Simulation summary

Q: What does r2SCAN+D3(BJ) give for Zr4S5Te3 in Pm?
A: The volumetric mass density is 4.795 g/cm³, the avg. NN distance r$_{NN}$ is 2.638 Å, the unit cell dimension a is 6.535 Å, the lattice constant b is 3.786 Å, the length of lattice vector c is 12.72 Å and the angle β between the conventional lattice vectors a and c is 92.51 degrees.

Q: What does r2SCAN meta-GGA give for TiNiCuAl in F-43m (-1% biaxial strain in the (001) plane)?
A: The volumetric mass density is 6.388 g/cm³, the avg. NN distance r$_{NN}$ is 2.553 Å, the shortest bond length from Cu to its first coordination sphere is 2.553 Å, the largest Cu–ligand distance in the first coordination shell is 2.553 Å and the (001) out-of-plane strain is 1.367 %.